Computed values

With DFT-r2SCAN, we obtain for vanadium in Pm-3n, #223 a unit cell volume (8 atoms) of 108.4 Å³.
With HSEsol, we obtain for Cs2NaSbBr6 in Fm-3m, #225 a unit cell volume (Z = 4) of 1427 Å³.
Calculations on KBiO2 in C2/c, #15 with DFT-r2SCAN yield a unit cell volume (Z = 4) of 305.7 Å³.
Calculations on Al2GeS in I-42d, #122 with DFT-HSE06 yield a unit cell volume (Z = 4) of 351.2 Å³ and a volume per atom of 21.95 Å³.